Computed values

crystal	symmetry	case	theory	remark	result	observed
C4H14Br4N2Sn	P21/c	-	r2SCAN+rVV10	-	2p orbital population per N atom (occupied states) 3.5; mean energy of the filled nitrogen 2p states measured from the valence band edge -5.30 eV; 1s orbital population per H atom (occupied states) 0.7; mean energy of the filled hydrogen 1s states measured from the valence band edge -5.00 eV; 5s orbital population per Sn atom (occupied states) 1.1; mean energy of the filled tin 5s states measured from the valence band edge -7.06 eV	-
YScRhIr	F-43m	-	r2SCAN	-	average Bader charge of Y 1.64 e; average Bader charge of Sc 1.61 e; average Bader charge of Rh -1.31 e; average Bader charge of Ir -1.94 e	-
La6P2SeS3	C2	-	r2SCAN	-	V/N 27 Å3/atom	-
Im-3m Cs(110) on Pm-3m MgAu(111), fit 3	-	-	r2SCAN+rVV10	-	ideal work of separation (W_sep) 0.876 J/m^2; minimum interfacial distance 3.45 Å; work function difference (Cs minus MgAu) -2.23 eV	-
Sm(SeO3)Cl	Pnma	-	r2SCAN	-	selenium electric field gradient (Vzz) -36.1 ×10²¹ V/m²; (Vxx − Vyy)/Vzz at the Se site 0.17; chlorine electric field gradient (Vzz) 4.70 ×10²¹ V/m²; (Vxx − Vyy)/Vzz at the Cl site 0.38; magnitude of e²qQ/h at the Cl site 9.29 MHz; max. NQR freq. (Cl) 4.76 MHz	-
Sr3Sb2O8	R-3m	-	r2SCAN	-	ΔEf -2.3 eV per atom	-
Ba3HfV2O9	C2	at 300 K	r2SCAN+U	-	cubic force at classical thermal amplitudes (% of harmonic) 14; Γ_4ph as a percentage of Γ_total for heat-carrying phonons 3; off-diagonal contribution to lattice thermal conductivity in percent 10	-
Sr2CaSe3	P-3m1	holes	HSE06+SOC	-	thermopower at 900 K for a doping level of 1e+18 cm⁻³ 635 μV/K; thermopower at 900 K for a doping level of 1e+19 cm⁻³ 438 μV/K; thermopower at 900 K for a doping level of 1e+20 cm⁻³ 245 μV/K; thermopower at 900 K for a doping level of 1e+21 cm⁻³ 91 μV/K	-
Pd8In2P	P4/mmm	-	r2SCAN	-	dNN(Pd–P) 2.42 Å; distance between nearest palladium atoms 2.79 Å; dNN(Pd–In) 2.80 Å	-
bixbyite Gd2O3	-	geometry optimized with r2SCAN	TASK	-	computed band gap 5.3 eV	band gap 5.3 eV (bixbyite)
Si3O6At	C2/m	-	G0W0 with the Bethe-Salpeter equation (from r2SCAN)	-	computed optical band gap (G0W0-BSE) 1.68 eV; lowest G₀W₀-BSE excitation energy at Q = 0 1.69 eV; first singlet exciton binding energy using G0W0 levels 2.47 eV	-
Ac2FeInO6	C2/m	-	r2SCAN+U	-	MFA critical temperature Tc 45 K; Weiss constant θ -123 K; energy span of the magnon dispersion 8.7 meV; maximum magnon propagation speed 5.5 km/s	-
Sr4Pt2Au	R-3m	(0001) face, 8.5 Å thick layer	HSE06	-	computed band gap 0.0 eV	-
Rb2SiTe2S	P-1	-	r2SCAN+rVV10	-	dNN(Si–S) 2.20 Å; dNN(Si–Te) 2.45 Å; dNN(Rb–S) 3.57 Å	-
Ir8Pt8BeSi7	F-43m	(111) surface	r2SCAN	-	γ_surf 2.1 J/m^2	-
AgHg(BF4)F2	P1	-	r2SCAN+rVV10	-	electron mass 26° off the [01−1] direction 0.55 m₀; electron mass 13° off the a-axis 0.95 m₀; electron mass 14° off the [1−1−1] direction 1.0 m₀	-
Ho2Al3Ge4	Cmce	-	r2SCAN	-	4p orbital population per Ge atom (occupied states) 3.0; mean energy of the filled germanium 4p states measured from the Fermi level -3.60 eV	-
B2 ZrZn	-	wavelength: 633, thickness: 10	r2SCAN	-	b* value 5; CIE 1976 a,b chroma 6; solar absorptivity of a planar surface 45 %; light transmittance τv of a layer of thickness 10 nm under daylight illumination 17 %; photon-energy span of the hyperbolic band 0.00 eV; absolute reflectance anisotropy between polarizations at 633 nm 0 points	-
C20H8N2S4	P21/c	-	r2SCAN+rVV10	-	average Bader charge of C 0.03 e; average Bader charge of H 0.10 e; average Bader charge of N -1.27 e; average Bader charge of S 0.30 e	-
Y5PAs4	Immm	+0.8% biaxial strain in the (001) plane	r2SCAN	-	V/N 25 Å3/atom	-
α-SrCN2	Pnma	Sr self-interstitial	r2SCAN with HSE06 band edges	further charges may be stable	ε(2+/1+) − Ev 3.09 eV; Ec − ε(2+/1+) 1.74 eV; ε(1+/0) − Ev 3.38 eV; donor ionization energy (1+/0) 1.46 eV	-
RbTe3	C2/m	-	r2SCAN	doubtful: it includes the strain energy of another functional's geometry	ΔEf -0.5 eV per atom	-
Nb3Mn2Ru	P4/mmm	-	r2SCAN	-	absorptive part ε2 of the interband dielectric function averaged from 800 to 2500 nm 31	-
CdZnI4	I41cd	temperature: 300	r2SCAN+rVV10	-	phonon thermal conductivity along the c axis at 300 K from r2SCAN Boltzmann transport calculations 0.32 W m-1 K-1	-
Co(SCN)2	C2/m	-	r2SCAN+rVV10	-	E_above_hull 360 meV atom⁻¹; cohesive energy of the solid 5.03 eV per atom; calculated density 2.77 g/cm³	density 1.955 g/cm³
Bi2O2(SeO4)	Ccce	-	r2SCAN+SOC	-	r2SCAN-calculated gap including spin-orbit effects 2.26 eV	-
amorphous Ge40Si27Se33	-	-	r2SCAN+rVV10	a learned potential made the glass; this method failed its lab check; its conductivities tend to be low	κAF(300 K) 0.252 W m-1 K-1; α(300 K) 0.165 mm²/s	-
BaIrPd2Ga4	R-3m	-	r2SCAN	-	product of resistivity and electron mean free path along the least favourable axis 35.5 ×10⁻¹⁶ Ω m²	-
CrMo2Se2S4	R3m	at 300 kelvin	r2SCAN+rVV10	-	50% thermal conductivity accumulation frequency at 100 nm grain size 115 1/cm; 90% thermal conductivity accumulation frequency at 100 nm grain size 174 1/cm	-
α-PbO2-type GeO2	-	-	r2SCAN	-	energy separation ΔE to the next valence band 0.02 eV	-
Na2CuP2O7	C2/c	(1 0 0) face, terminated by Na over O, from the bulk band edges	HSE06	-	surface electron affinity 2.4 eV	-
SbO2	Pnna	holes	r2SCAN+SOC	-	thermopower at 900 K for a doping level of 1e+18 cm⁻³ 798 μV/K; thermopower at 900 K for a doping level of 1e+19 cm⁻³ 600 μV/K; thermopower at 900 K for a doping level of 1e+20 cm⁻³ 401 μV/K; thermopower at 900 K for a doping level of 1e+21 cm⁻³ 203 μV/K	-